{"formula": "Hg4S3Te", "sg": "Pmn21", "xc": "SOGGA", "ΔE_f [eV atom⁻¹]": -0.1}
{"formula": "orthorhombic PdPt3Fe4", "sg": "Pmmm", "xc": "AM05", "remark": "doubtful: it includes the strain energy of another functional's geometry", "ΔE_f [eV atom⁻¹]": -0.1}
{"formula": "orthorhombic GaCo2Y6", "sg": "Immm", "xc": "r2SCAN", "ΔE_f [eV atom⁻¹]": -0.2}
{"formula": "Fe2BP3O12", "sg": "P63/m", "xc": "PBEsol", "ΔE_f [eV atom⁻¹]": -2.0}
{"formula": "hexagonal AgYbGe", "sg": "P-62m", "xc": "LDA", "ΔE_f [eV atom⁻¹]": -0.6}
{"formula": "orthorhombic Al2AgPt2Zr3Mg", "sg": "Amm2", "xc": "r2SCAN+SOC", "remark": "doubtful: it includes the strain energy of another functional's geometry", "ΔE_f [eV atom⁻¹]": -0.7}
{"formula": "tetragonal Ir2HfB2", "sg": "I4/mmm", "xc": "BEEF-vdW", "ΔE_f [eV atom⁻¹]": -0.6}
{"formula": "rhombohedral Al2Ga3In2P7", "sg": "R3m", "xc": "PET-OMat-S (machine-learned potential)", "ΔE_f [eV atom⁻¹]": -0.4}
{"formula": "hexagonal LiLuO2", "sg": "P6_3/mmc", "xc": "MACE-MPA-0 (machine-learned potential)", "ΔE_f [eV atom⁻¹]": -3.1}
{"formula": "TaRh6In5", "sg": "Cmmm", "xc": "r2SCAN", "ΔE_f [eV atom⁻¹]": -0.5}
{"formula": "orthorhombic SnSr2P2", "sg": "Cmc2_1", "xc": "PBEsol", "ΔE_f [eV atom⁻¹]": -0.8}
{"formula": "orthorhombic VAsO4F", "sg": "Pnma", "xc": "r2SCAN+U+rVV10", "ΔE_f [eV atom⁻¹]": -2.0}
{"formula": "orthorhombic Ag5MgY6", "sg": "Immm", "xc": "r2SCAN", "ΔE_f [eV atom⁻¹]": -0.3}
{"formula": "monoclinic RuCuTlCl6", "sg": "P2_1", "xc": "r2SCAN+rVV10", "ΔE_f [eV atom⁻¹]": -0.9}
{"formula": "W2Fe", "sg": "I4/mcm", "xc": "r2SCAN", "ΔE_f [eV atom⁻¹]": 0.3}
{"formula": "CaRhO6Br", "sg": "P312", "xc": "RPA@r2SCAN", "ΔE_f [eV atom⁻¹]": -0.8}
{"formula": "monoclinic Al5Y4Si2", "sg": "P2/m", "xc": "r2SCAN", "ΔE_f [eV atom⁻¹]": -0.6}
{"formula": "Mg2CdHgSe4", "sg": "Pm", "xc": "rVV10", "remark": "doubtful: it includes the strain energy of another functional's geometry", "ΔE_f [eV atom⁻¹]": -0.7}
{"formula": "tetragonal Pt2RhCo5", "sg": "I4mm", "xc": "r2SCAN", "ΔE_f [eV atom⁻¹]": -0.1}
{"formula": "tetragonal Ta4BaO6", "sg": "P4/mmm", "xc": "r2SCAN", "ΔE_f [eV atom⁻¹]": -2.7}
{"formula": "orthorhombic MnZnMgO4", "sg": "Imma", "xc": "r2SCAN+U", "ΔE_f [eV atom⁻¹]": -2.2}
{"formula": "tetragonal ordered Mg0.25Cd0.25Zn0.5O", "sg": "I-42m", "xc": "r2SCAN", "ΔE_f [eV atom⁻¹]": -1.8}
{"formula": "monoclinic Y6As5Te", "sg": "C2/m", "xc": "r2SCAN+rVV10", "ΔE_f [eV atom⁻¹]": -1.8}
{"formula": "tetragonal Ir3Ti2Mg", "sg": "P4/mmm", "xc": "BEEF-vdW", "ΔE_f [eV atom⁻¹]": -0.8}
{"formula": "MgZn3S4", "sg": "I-42m", "xc": "r2SCAN", "ΔE_f [eV atom⁻¹]": -1.1}
{"formula": "monoclinic InAgSeS", "sg": "Cc", "xc": "r2SCAN+rVV10", "ΔE_f [eV atom⁻¹]": -0.5}
{"formula": "monoclinic Pu2NpRb2Se6", "sg": "C2/m", "xc": "r2SCAN+rVV10", "ΔE_f [eV atom⁻¹]": -1.8}
{"formula": "monoclinic VHfSi2O7", "sg": "C2", "xc": "r2SCAN+U", "ΔE_f [eV atom⁻¹]": -3.1}
{"formula": "monoclinic FeSc4SeS2", "sg": "P2/m", "xc": "r2SCAN", "ΔE_f [eV atom⁻¹]": -1.4}
{"formula": "tetragonal Zn3CoY4", "sg": "P4/mmm", "xc": "r2SCAN", "ΔE_f [eV atom⁻¹]": -0.3}
{"formula": "rhombohedral Rb3TeO3F3", "sg": "R3", "xc": "PBEsol", "ΔE_f [eV atom⁻¹]": -2.0}
{"formula": "monoclinic ordered Sn0.5Ge0.5S0.25Se0.75", "sg": "Pm", "case": "(2+2) SL", "xc": "rev-vdW-DF2", "ΔE_f [eV atom⁻¹]": -0.4}